Simulation summary

With DFT-r2SCAN, we obtain for TcP3 (Pnma, orthorhombic) a mean atomic volume of 16.6 Å3/atom.
With r2SCAN+rVV10, we obtain for LiAl(CO3)2 (C2/c) a mean atomic volume of 9.0 Å3/atom.
Calculations on GaMoO3 (R-3) with r2SCAN+U+rVV10 yield a mean atomic volume of 10.7 Å3/atom.
Calculations on Nb2BaCsS6 (Cm, monoclinic) with DFT-PBEsol yield a mean atomic volume of 24.1 Å3/atom.